LuFe4C4 (P42/n) | PBE | unit-cell volume: 171.0 Å³ | number of atoms in the cell: 18
ZnBa$_{2}$O$_{2}$Br$_{2}$ (C2/m) | HSE06 | unit-cell volume: 354.2 Å³ | number of atoms in the cell: 14
Al$_{6}$Ti (C2/m) | r²SCAN | unit-cell volume (Z = 2): 226.3 Å³ | volume per atom: 16.16 Å³
scheelite-type lead molybdenum oxide | revPBE | unit-cell volume: 387.8 Å³ | number of formula units Z: 4
SnAg$_{2}$BeSe$_{4}$ (I$\bar{4}$2m) | MS0 | unit-cell volume: 389.6 Å³ | number of atoms in the cell: 16 | volume per atom: 24.35 Å³
Sc3O (P6322) | r²SCAN | unit-cell volume (Z = 2): 142.2 Å³ | volume per atom: 17.77 Å³
IrCu3Al2 (Cmmm) | optB88-vdW | unit-cell volume (Z = 2): 160.9 Å³
fluorite-type lutetium dihydride (Fm$\bar{3}$m) | BEEF-vdW | unit-cell volume (12 atoms): 127.9 Å³